Within r2SCAN+rVV10, C₂₂H₁₄Br₂F₄N₆O₂Zn (#5) is found to have a volume of the unit cell of 1135 Å³ and a number of formula units Z of 2.
Within r2SCAN, Ca₂Au₂Zn₃ (#12) is found to have a volume of the unit cell of 282.5 Å³ and a number of formula units Z of 2.
Pd3Cu3Sn2 (P-6m2) was studied in MACE-MPA-0 (machine-learned potential), where its volume of the unit cell (Z = 1) equals 125.2 Å³.
CaYZn₄ (#216) was studied in N12, where its volume of the unit cell equals 457.7 Å³, its number of atoms in the cell equals 24 and its volume per atom equals 19.07 Å³.
Within PBE+U, Gd₃AuB₄ (#71) is found to have a volume of the unit cell (16 atoms) of 271.7 Å³.
Within PBEsol, ScPdSn (#189) is found to have a volume of the unit cell (Z = 3) of 170.7 Å³.
Within LDA, Ca₃Mg (#221) is found to have a volume of the unit cell of 138.6 Å³ and a number of formula units Z of 1.
AuLiCuPSe₄ (#82) was studied in PBEsol+D4, where its volume of the unit cell (16 atoms) equals 338.9 Å³ and its volume per atom equals 21.18 Å³.
Within PET-OMat-S (machine-learned potential), Ti₂Sn (#194) is found to have a volume of the unit cell (Z = 2) of 110.5 Å³.
Within PBEsol, GaBSb₂ (#156) is found to have a volume of the unit cell (Z = 1) of 91.48 Å³.
Within PBE, Mn2Ni3Pt3 (R-3m) is found to have a volume of the unit cell (hexagonal axes, Z = 3) of 323.3 Å³ and a volume per atom of 13.47 Å³.
CuAlOSe (#25) was studied in PBE+D3(BJ), where its volume of the unit cell (Z = 1) equals 73.76 Å³ and its volume per atom equals 18.44 Å³.